Al3Mn3Si2N8 in #156 was studied in DFT (r2SCAN), where its cell volume V equals 170.7 Å³ and its number of atoms in the cell equals 16.
Within r²SCAN+rVV10, C12H23Al2NO in #2 is found to have a volume of the unit cell (78 atoms) of 704.3 Å³.
Within DFT (PBEsol), AlPdU in #189 is found to have a cell volume (Z = 3) of 168.0 Å³.
SnGe4 in R-3m was studied in DFT (r2SCAN), where its volume of the conventional unit cell (hexagonal axes) equals 757.3 Å³ and its number of atoms in the cell equals 30.